First-principles data

When C18H18ClFeN [P-1] is calculated with r2SCAN+rVV10, the unit cell volume is 697.3 Å³ and the number of formula units Z is 2.
We ran MACE-MPA-0+D3(BJ) (machine-learned potential) on barium platinate [Cmcm] and found that its cell volume V (20 atoms) is 279.2 Å³.
We ran r2SCAN+D3(BJ) on alpha-tetrathiafulvalene (C6H4S4) [P2_1/c] and found that its conventional cell volume is 379.6 Å³ and its number of formula units Z is 2.
We ran vdW-DF-C09 on AlSbTe3 [R3m] and found that its cell volume (hexagonal axes) is 438.5 Å³ and its number of atoms in the cell is 15.
We ran AM05 on Ba2CdSeO6 [Fm-3m] and found that its conventional cell volume (Z = 4) is 553.1 Å³.
When the K-Zn-Bi compound K2Zn3Bi3 [P6_3/mcm] is calculated with r2SCAN+rVV10, the volume of the unit cell is 584.6 Å³ and the number of atoms in the cell is 16.
We ran r2SCAN+rVV10 on CaLa2SnO (calcium lanthanum tin oxide) [P4/mmm] and found that its unit-cell volume (5 atoms) is 123.1 Å³ and its volume per atom is 24.63 Å³.
We ran r2SCAN+U on AgFe2OF5 [Pmma] and found that its volume of the conventional unit cell is 237.6 Å³ and its number of atoms in the cell is 18.
When InAl3P3Sb [P3m1] is calculated with MACE-MPA-0 (machine-learned potential), the volume of the unit cell is 194.2 Å³, the number of formula units Z is 1 and the volume per atom is 24.27 Å³.
When ZrHfS4 [R-3m] is calculated with r²SCAN, the unit cell volume (hexagonal axes) is 348.4 Å³ and the number of formula units Z is 3.
When BaCoSi (barium cobalt silicide) [P4/nmm] is calculated with SevenNet-l3i5 (machine-learned potential) (remark: doubtful: it relaxed to a cell whose proportions differ from the given one's by over 8%), the unit cell volume is 155.7 Å³ and the number of formula units Z is 2.
We ran r2SCAN+rVV10 on Cs2SnH2F4 [C2/m] and found that its unit cell volume is 340.0 Å³ and its number of formula units Z is 2.
We ran PBE on Mg2Cd3SeTe4 [Cm] and found that its volume of the unit cell (20 atoms) is 674.8 Å³.
We ran r2SCAN0 on the Sc-Cu compound ScCu2 [I4/mmm] and found that its volume of the conventional unit cell is 89.70 Å³, its number of atoms in the cell is 6 and its volume per atom is 14.95 Å³.
We ran PBEsol on Sc3ZnC (scandium zinc carbide) [P6_3/m] and found that its cell volume is 177.8 Å³ and its number of formula units Z is 2.
We ran r2SCAN+rVV10 on dicopper oxide [Pn-3m] and found that its cell volume (Z = 2) is 76.42 Å³.
When alpha-lead monoxide is calculated with r2SCAN+rVV10, the volume of the conventional unit cell (4 atoms) is 79.32 Å³.
When the In-Sn compound In5Sn [Cmmm] is calculated with PBEsol, the unit-cell volume is 308.8 Å³, the number of formula units Z is 2 and the volume per atom is 25.73 Å³.
When KInSe2 (potassium indium selenide) [C2/c] is calculated with PBE, the unit cell volume is 2139 Å³, the number of atoms in the cell is 64 and the volume per atom is 33.42 Å³.
We ran PET-OMat-S (machine-learned potential) on Al3NSb2 [I-4m2] and found that its cell volume V (12 atoms) is 258.0 Å³ and its volume per atom is 21.50 Å³.
We ran PBEsol on ordered Si0.5Ge0.5 [I2_12_12_1] and found that its volume of the unit cell is 340.5 Å³ and its number of atoms in the cell is 16.
We ran r²SCAN on Ta3MoC4 (tantalum molybdenum carbide) [I4/mmm] and found that its unit cell volume is 175.0 Å³, its number of atoms in the cell is 16 and its volume per atom is 10.94 Å³.
When Si3B2C6 [R-3c] is calculated with HSE06, the volume of the conventional unit cell (hexagonal axes, 66 atoms) is 656.7 Å³.
When ordered Mg0.5Zn0.5O [P3m1] is calculated with MACE-MPA-0 (machine-learned potential), the unit cell volume (12 atoms) is 147.3 Å³ and the volume per atom is 12.27 Å³.
When Pb3CdSSe3 [Imm2] is calculated with rVV10, the unit cell volume is 450.4 Å³, the number of formula units Z is 2 and the volume per atom is 28.15 Å³.
We ran revPBE+D3 on alpha-cobalt diiodide [P-3m1] (remark: D3 may have made this false) and found that its cell volume is 81.57 Å³ and its number of formula units Z is 1.
When Al4N3F3 [C2] is calculated with PBEsol, the unit cell volume is 194.8 Å³ and the number of formula units Z is 2.
When Zr6NbN8 (zirconium niobium nitride) [Cmmm] is calculated with r²SCAN, the unit cell volume (Z = 2) is 372.9 Å³.
When Ag2CuMgCl6 (silver copper magnesium chloride) [P1] is calculated with r²SCAN, the cell volume V (Z = 1) is 215.3 Å³.
When PbLa7GaAl7O24 [R3] is calculated with r2SCANh, the conventional cell volume (hexagonal axes, 240 atoms) is 2633 Å³ and the volume per atom is 10.97 Å³.
We ran PBEsol on cubic BaSnO3 [Pm-3m] and found that its unit cell volume is 70.03 Å³ and its number of atoms in the cell is 5.
We ran r2SCAN+rVV10 on Ge2BrF3 [P212121] and found that its volume of the conventional unit cell is 468.0 Å³ and its number of atoms in the cell is 24.